DFT results

1. W3Co2Al3 in P-62m: DFT-LDA conventional cell volume (Z = 1) 110.5 Å³
2. YSc2N3 in Cmcm: DFT (PBE) conventional cell volume (Z = 4) 354.4 Å³
3. RbAgSiP2 in Cccm: r2SCAN meta-GGA conventional cell volume (Z = 4) 520.6 Å³
4. MgZn2S3 in P3m1: DFT (PBEsol) conventional cell volume (Z = 1) 121.7 Å³, volume per atom 20.28 Å³
5. LaNiSn3 in Cmmm: r²SCAN+rVV10 conventional cell volume 480.0 Å³, number of formula units Z 4
6. Pb2Sn2HgSe5 in Cm: HSE06 hybrid DFT conventional cell volume 571.7 Å³, number of formula units Z 2, volume per atom 28.59 Å³
7. WSiO4 in I4_1md: MACE-MPA-0 (machine-learned potential) conventional cell volume 243.9 Å³, number of atoms in the cell 24, volume per atom 10.16 Å³
8. Li2CdPd in Fm-3m: PET-OMat-S (machine-learned potential) conventional cell volume 246.5 Å³, number of atoms in the cell 16, volume per atom 15.41 Å³
9. BeZrIrAl in F-43m: r2SCAN meta-GGA conventional cell volume (16 atoms) 238.7 Å³
10. V3Se in Pm-3n: AM05 conventional cell volume 101.1 Å³, number of formula units Z 2, volume per atom 12.64 Å³
11. NiPd2Te2 in Ibam: r2SCAN meta-GGA conventional cell volume 373.6 Å³, number of formula units Z 4
12. Ir2Sb3 in P6_3/mmc: DFT (PBEsol) conventional cell volume 209.8 Å³, number of atoms in the cell 10
13. Ir5In in P-62m: DFT (PBEsol) conventional cell volume (Z = 1) 90.16 Å³
14. Ac3InGa5O14 in P321: r2SCAN meta-GGA conventional cell volume 323.8 Å³, number of formula units Z 1
15. Tl2CdGeS4 in I-42m: HSE06 hybrid DFT conventional cell volume (16 atoms) 410.1 Å³
16. IrVO4 in Pnc2: r²SCAN+rVV10 conventional cell volume (Z = 2) 120.6 Å³